DFT results

| crystal | space group | theory | result |
|---|---|---|---|
| Ca6CuZn2 | Immm | DFT-r2SCAN | unit cell volume 1099 Å³; number of atoms in the cell 36 |
| calcium bismuth bromide Ca<sub>21</sub>Bi<sub>8</sub>Br<sub>18</sub> | #225 | DFT-r2SCAN | cell volume (188 atoms) 6608 Å³ |
| Ni<sub>2</sub>PdPtSi<sub>4</sub>Ti<sub>4</sub> | #6 | DFT-PBEsol | cell volume V 183.1 Å³; number of formula units Z 1 |
| magnesium cadmium sulfide MgCd<sub>2</sub>S<sub>3</sub> | #119 | PET-OMAD-S (machine-learned potential) | unit-cell volume 287.6 Å³; number of formula units Z 2 |
| Cd<sub>2</sub>HgS<sub>3</sub>SeZn | #6 | DFT-PBEsol | volume of the conventional unit cell (8 atoms) 193.5 Å³ |
| L12 FePd<sub>3</sub> | - | DFT-PBEsol | volume of the unit cell (4 atoms) 56.06 Å³ |
| CdBr2 | R-3m | r2SCAN+D4 | cell volume (hexagonal axes) 527.3 Å³; number of formula units Z 6 |
| NNbO<sub>3</sub>Zr | #4 | DFT-HSE06 | unit cell volume 134.4 Å³; number of atoms in the cell 12; volume per atom 11.20 Å³ |
| CdSSeZn | #38 | rev-vdW-DF2 | unit cell volume 166.6 Å³; number of atoms in the cell 8 |
| HgPbSSe | #186 | rev-vdW-DF2 | conventional cell volume 231.5 Å³; number of formula units Z 2 |
| Ti4AlN3 | P63/mmc | LDA+U | cell volume 176.1 Å³; number of formula units Z 2 |
| tantalum niobium nitride Ta<sub>5</sub>Nb<sub>3</sub>N<sub>6</sub> | #12 | DFT-HSE06 | cell volume 326.2 Å³; number of formula units Z 2 |
| MnRh2Al | Fm-3m | DFT-PBEsol | conventional cell volume 211.6 Å³; number of formula units Z 4 |
| HgCd3Te4 | P-4m2 | r2SCAN+rVV10 | volume of the unit cell 277.0 Å³; number of formula units Z 1 |
| Rh<sub>4</sub>Cu intermetallic | #166 | PET-OMAD-S (machine-learned potential) | volume of the unit cell (hexagonal axes) 197.1 Å³; number of formula units Z 3; volume per atom 13.14 Å³ |
| indium gallium germanide InGa<sub>2</sub>Ge | #166 | DFT-r2SCAN | conventional cell volume (hexagonal axes, 12 atoms) 246.8 Å³; volume per atom 20.56 Å³ |